Compound; Space group; Theory; Atomic volume [Å3/atom]
Ba2Pr3Cu4 intermetallic; No. 71; r2SCAN+rVV10; 30
barium zinc selenide (Ba3ZnSe4); No. 167; MACE-MPA-0 (machine-learned potential); 33
C10H5N3O2; No. 33; r2SCAN+rVV10; 10
Sc23CmTe12S24; No. 25; r2SCAN+rVV10; 25
ScPt6Cd intermetallic; No. 123; HSEsol; 15
Mg2MoSe3; P4/nmm; r2SCAN+rVV10; 21
Hf3In2 intermetallic; No. 166; r2SCAN; 22
TiMo3Si2C6; No. 156; r2SCAN; 12
chalcopyrite CuGaTe2; I-42d; HSE06+D3; 26
ThZr2Se3S3; C2/m; r2SCAN+rVV10; 25
CsAg intermetallic; No. 225; r2SCAN; 55
palladium zinc arsenide (Pd14ZnAs); No. 38; r2SCAN; 15